Compound, Symmetry, lab value, Functional, ΔEf [eV/atom]
Co3Cu, "P4/mmm, no. 123", -, HSE, -0.05
TlFe2Br6Cl2, "P-3, no. 147", -, r²SCAN+U+rVV10, -0.67
Ba3Mg2Cu2Bi4, "P-3m1, no. 164", -, DFT-LDA, -0.60
KUO3Br, "Cmcm, no. 63", -, r²SCAN, -2.84
HfGaAl, "P-6m2, no. 187", -, r²SCAN, -0.38
NiAs-type MgSe, P63/mmc, "MgSe (rocksalt, Fm-3m): formation enthalpy = -272.3 kJ/mol (298 K)", r²SCAN, -1.45
Ti2TaC, P63/mmc, -, r²SCAN, -0.50
Ag12In3Sn, "P4/mmm, no. 123", -, r²SCAN, -0.02